First-principles data

tetragonal MoWSi4 [P4/mmm, no. 123]
functional: PBEsol
lowest Γ-point phonon frequency excluding acoustic modes (imaginary reported as negative): 163.3 cm⁻¹
average linear thermal expansion coefficient at 300 K: 6.535 ppm/K
basal-plane linear expansion coefficient α⊥ at 300 K: 6.220 ppm/K
linear thermal expansion coefficient parallel to the c axis at 300 K: 7.167 ppm/K
thermodynamic Grüneisen parameter γth at 300 K: 1.670
Cp (300 K): 129.00 J/(mol K)

LiSrAlAs2 [I-4m2], element: Sr
functional: a learned potential, harmonic, on a structure that the potential relaxed and DFT didn't
MLIP ratio of the top to the bottom of the first phonon gap (1 if gapless): 1.4
EZP (ML potential): 39.4 meV per atom
vibrational entropy at 298 K from a machine-learning potential: 154.0 J/(mol K)
centroid of the Sr partial VDOS from a machine-learned force field (MLFF): 90 cm⁻¹
√⟨u²⟩ per Cartesian direction for Sr at T = 298 K (machine-learned force field): 0.117 angstrom

O3-sodium cobalt oxide (NaCoO2) [R-3m, no. 166]
functional: a learned potential, harmonic, on a structure that the potential relaxed and DFT didn't
MLIP ratio of the top to the bottom of the first phonon gap (1 if gapless): 1.07
EZP (ML potential): 75.9 meV per atom
vibrational entropy at 298 K from a machine-learning potential: 57.2 J/(mol K)

Ti2CH [P3m1]
functional: PBEsol, quasi-harmonic to first order, at constant pressure
Cp at 300 K (PBEsol): 62.0 J/(mol K)